Simulation summary

According to r2SCAN meta-GGA, LaIrSi2 in Cmcm has a reflectance (450 nm) of 39 %, a reflectance (550 nm) of 49 %, a reflectance (633 nm) of 49 % and a reflectance (650 nm) of 50 %.

At the r2SCAN+rVV10 shifted to the HSE06 gap level, BaAgP in Cmcm shows a calculated onset above band gap of 0.02 eV, an onset of direct absorption at 10 per μm of 1.68 eV, a direct absorption at 589 nm of 22 per μm and an efficiency of an ideal solar cell 0.5 μm thick by direct absorption of 20.1 %.

According to HSE06 with spin–orbit coupling, n-type conduction in tin(IV) sulfide in R3̄m, rhombohedral has a Seebeck coefficient at 900 K (doping 1e+18 per cm³) of -685 μV/K, a Seebeck coefficient at 900 K (doping 1e+19 per cm³) of -487 μV/K, a Seebeck coefficient at 900 K (doping 1e+20 per cm³) of -292 μV/K and a Seebeck coefficient at 900 K (doping 1e+21 per cm³) of -117 μV/K.

At the r2SCAN meta-GGA level, recoil-free γ-ray resonance absorption by antimony-121 in HfZrCSb in P6₃mc, hexagonal shows an isomer shift against InSb (Sb) of 0.42 mm/s, a quadrupole coupling (Sb) of 8.21 mm/s, a field gradient Vzz (Sb) of -18.7 ×10²¹ V/m² and a field gradient's asymmetry (Sb) of 0.00.

At the HSE06 hybrid DFT level, AuZn₄ in I4/mmm, tetragonal shows a volume of 15.6 Å³ per atom.

According to r2SCAN with HSE06 band edges, the point defect Li_Hg in Cu₂HgSiTe₂S₂ in C2, monoclinic has a transition level above valence band (0/-1) of 0.02 eV and a transition level below conduction band (0/-1) of 0.99 eV.

At the r2SCAN meta-GGA level, Sr2Cu2IrO5 in Pnnm shows a magnetic moment of 0.00 μB per atom.

At the r2SCAN meta-GGA level, WFeP in Pnma, orthorhombic shows a states at the Fermi level per eV per atom of its element (W 5d) of 0.72, a states at the Fermi level per eV per atom of its element (Fe 3d) of 0.47 and a states at the Fermi level per eV per atom of its element (P 3p) of 0.044.

According to r2SCAN+rVV10 with HSE06 band edges, the point defect Hᵢ in ordered Hg₀.₂₅Cd₀.₇₅Cl₂ in R3̄m, rhombohedral (remark: further charges may be stable) has a transition level above valence band (+1/-1) of 2.69 eV and a transition level below conduction band (+1/-1) of 1.08 eV.

According to r2SCAN+rVV10 shifted to the HSE06 gap, Rb₄FeS₄ in P4₂/nmc, tetragonal has a calculated onset above band gap of 0.13 eV, an onset of direct absorption at 10 per μm of 1.02 eV, a direct absorption at 589 nm of 1.1 per μm and an efficiency of an ideal solar cell 0.5 μm thick by direct absorption of 18.6 %.

According to r2SCAN meta-GGA, Ti₃MoN₄ in I4̄3m, cubic has a shear modulus of 172 GPa and a Young's modulus of 433 GPa.

At the r2SCAN+U shifted to the HSE06 gap level, Ca₃Co₂O₆ in C2/c, monoclinic shows a refractive index at 589 nm (along b) of 2.14, a refractive index at 589 nm (at 34° from c) of 2.15 and a refractive index at 589 nm (at 38° from a) of 2.46.